Ta2PtSn3 (P2/c)
functional: r2SCAN
magnetic moment: 0.00 μB/formula unit

Mn$_{4}$LaSb$_{12}$ (Im$\bar{3}$, cubic)
functional: r2SCAN
magnetic moment: 0.00 μB/formula unit

BiRu$_{2}$Mn (Fm$\bar{3}$m, cubic)
functional: HSE06
remark: another spin order may be lower
magnetic moment: 4.33 μB/formula unit

TaBiO$_{4}$ (Pbcn, orthorhombic)
functional: r2SCAN+rVV10
magnetic moment: 0.00 μB/formula unit